Formula  Space group  Functional  Cell volume [Å³]  Number of atoms in the cell
SnGe3C2  P3m1  PET-OMat-S (machine-learned potential)  104.2  6